{"compound": "As2 Cr1 O7", "space_group": "P1̄", "system": "element: Li", "method": "r²SCAN+U", "average Li intercalation voltage [V]": 4.56, "interstitial lithium storage capacity [mAh/g]": 84}